First-principles data

| formula | symmetry | case | functional | surface energy [J/m²] |
|---|---|---|---|---|
| trigonal TiTa2Fe8Al | P3m1 | (0001) face | r²SCAN | 2.26 |